DFT results

Li2CaI4 [C2/m] by PET-OMat-S (machine-learned potential) => lowest optical phonon at the zone centre (negative if imaginary) 29.24 cm⁻¹
LiPd4HgP [P4/mmm] by r²SCAN => mean Bader charge (Li) 0.87 e, mean Bader charge (Pd) -0.17 e, mean Bader charge (Hg) -0.25 e, mean Bader charge (P) 0.05 e
ScMg3 [P6_3/mmc] by r²SCAN => states at the Fermi level per eV per atom of its element (Sc 3d) 2.42
Er3CuGeS7 [P63] by r²SCAN (remark: without LO-TO splitting) => highest zone-center phonon 422 cm⁻¹
GaNbVO6 [P4_2nm] by r²SCAN+U => electrons per atom (filled shells, Ga 4s) 0.5, band centre from the valence band top (filled shells, Ga 4s) -6.66 eV, electrons per atom (filled shells, Ga 4p) 0.7, band centre from the valence band top (filled shells, Ga 4p) -4.82 eV, electrons per atom (filled shells, Nb 4d) 2.4, band centre from the valence band top (filled shells, Nb 4d) -4.56 eV
C3H7O8Yb [P-1] by r²SCAN+rVV10 => magnetisation 0.064 T
NiPbF6 [R-3] by r²SCAN => formation energy -2.2 eV per atom
Na3Gd(BO3)2 [P2_1/c] by r²SCAN => electrons per atom (filled shells, O 2p) 5.0, band centre from the valence band top (filled shells, O 2p) -2.38 eV
Fe4PdPt5 [P4/mmm] by r²SCAN => volume 14 Å³ per atom
CaTeF6 [C2/m] by PBEsol => formation energy -2.8 eV per atom
YbCuBi [P63/mmc] by r²SCAN (remark: metallic, and in good metals electrons carry most of the heat) => bulk over shear modulus 1.86, longitudinal sound speed 2.98 km/s, transverse sound speed 1.67 km/s, mean sound speed 1.86 km/s, Debye temperature 192 K, minimum lattice thermal conductivity 0.43 W/(m K)
Cr4MnAl [P4/mmm] by r²SCAN => wavelength (dip in reflectance) 570 nm, reflectance (dip in reflectance) 47 %
K2AlTlI6 [R3], on the lattice of K2ScTlI6 by HSE06 => computed band gap 2.7 eV
Cr2TiW2N5 [P3m1], neutral point defect V_W (site 1 of 2), 40-atom cell, from the pure elements by MACE-MPA-0 (machine-learned potential) => formation energy 0.7 eV
LuNiZn4 [P-6m2] by r²SCAN => interband ε2 (0.5 eV) 131, interband ε2 (0.75 eV) 56, interband ε2 (1 eV) 24, interband ε2 (1.25 eV) 17, interband ε2 (1.5 eV) 12, interband ε2 (2 eV) 16
Ra3Mg2Sb4 [C2/m], point defect Bi_Sb (3-fold site), 1 in 16 by PBEsol => substitution energy 0.3 eV
Y2Hf4In3N3 [C2/c] by r²SCAN => formation energy -1.2 eV per atom
ZrS2 monolayer/IrO2(110) by r²SCAN+rVV10 with HSE06 band edges (remark: this method failed a lab check: a barrier's change between two contacts, against spectra) => electron barrier 0.853 eV, hole barrier 1.133 eV
Lu2MgGe2 [P4/mbm] by r²SCAN with spin–orbit coupling (remark: The undoped crystal's own electrons and holes change the coefficient by 10 μV/K or more up to 10²¹ per cm³ at 300 K, up to 10²¹ at 600 K and up to 10²¹ at 900 K, and the second set's often at heavier doping and lower temperature too. Those values hang on the overlap, and on giving electrons and holes the same relaxation time. r2SCAN can close a real gap. HSE06 gives these bands no gap) => undoped Seebeck coefficient (300 K) 3 μV/K, undoped Seebeck coefficient (600 K) 5 μV/K, undoped Seebeck coefficient (900 K) 7 μV/K
Nb4VB6 [Cmmm] by r²SCAN => states at the Fermi level per eV per atom of its element (Nb 4d) 0.49, states at the Fermi level per eV per atom of its element (V 3d) 1.17, states at the Fermi level per eV per atom of its element (B 2p) 0.061
ScZrFeCu [F-43m] by r²SCAN => formation energy -0.1 eV per atom
FePt3Ni4 [Immm] by PBEsol => density of states within about 0.2 eV of the Fermi level 1.112 states/eV per atom, spin polarisation near the Fermi level -55.29 %, largest spin moment on one atom 3.017 μB
C4H6O3S2 [P2_1/c] by r²SCAN+rVV10 => hole mass (at 7° from a) 3.7 m_e, hole mass (along b) 5.7 m_e, hole mass (at 7° from the normal to the ab plane) 22 m_e
Mg5Ag5Ga2 [C2/m] by r²SCAN => permittivity at 633 nm (ε1) -19, permittivity at 633 nm (ε2) 22